{"compound": "RuLa2Ge3", "space_group": "Fmmm", "method": "r2SCAN meta-GGA", "ρλ product along the least favorable axis [×10⁻¹⁶ Ω m²]": 35.8}
{"compound": "Pt3Co", "space_group": "Pmmm", "method": "r2SCAN meta-GGA", "ρλ product along the least favorable axis [×10⁻¹⁶ Ω m²]": 10.7, "degree of transport spin polarisation [%]": 13}
{"compound": "Ca2FeO4", "space_group": "I4/mmm", "method": "r2SCAN+U", "ρλ product along the least favorable axis [×10⁻¹⁶ Ω m²]": 366, "degree of transport spin polarisation [%]": 100}
{"compound": "Sn3Pt4LaSr2", "space_group": "P-4m2", "method": "r2SCAN meta-GGA", "ρλ product along the least favorable axis [×10⁻¹⁶ Ω m²]": 45.4}
{"compound": "GaPd8", "space_group": "I4/mmm", "method": "r2SCAN meta-GGA", "ρλ product along the least favorable axis [×10⁻¹⁶ Ω m²]": 7.90}
{"compound": "AlPtRhTi", "space_group": "I-4m2", "method": "r2SCAN meta-GGA", "ρλ product along the least favorable axis [×10⁻¹⁶ Ω m²]": 44.2}
{"compound": "ZnCa2Si3", "space_group": "Fmmm", "method": "r2SCAN meta-GGA", "ρλ product along the least favorable axis [×10⁻¹⁶ Ω m²]": 43.6}
{"compound": "V3C2As", "space_group": "P63/mmc", "method": "r2SCAN meta-GGA", "ρλ product along the least favorable axis [×10⁻¹⁶ Ω m²]": 12.8, "degree of transport spin polarisation [%]": 5}